Zr$_{3}$NO in R-3, (0001) surface plane, thickness t = 10.4 Å by DFT (PBEsol) => mean density of states in a window of roughly ±0.2 eV centred on E$_{F}$ 0.639 states/eV per atom